Calculations on aluminum tungsten oxide (AlWO4) [Cmmm] (evaluated at temperature T = 300 K) with r2SCAN+U yield a lattice thermal conductivity along the a axis of 25 W m⁻¹ K⁻¹, a lattice thermal conductivity along the b axis of 20 W m⁻¹ K⁻¹ and a phonon thermal conductivity parallel to c of 18 W m⁻¹ K⁻¹.
With r2SCAN, we obtain for Mg2ZnSe2S [Cmc21] (at 600 K) a κ_ph of 4.7 W m⁻¹ K⁻¹, a k_L (no isotope scattering) of 4.8 W m⁻¹ K⁻¹, a κ_lat (grain size 100 nm) of 2.9 W m⁻¹ K⁻¹, a lattice thermal diffusivity (D_lat) of 2.8 mm²/s, an isochoric heat capacity per unit volume of 1.70 MJ/(m³ K) and a heat-capacity-weighted anharmonic linewidth (% of frequency) of 2.8.